DFT results

With r²SCAN, we obtain for a (311) slab of half-Heusler ScPtSb (terminated by a half layer of Sc, with Pt beneath, from the bulk band edges) a surface ionization energy of 3.7 eV.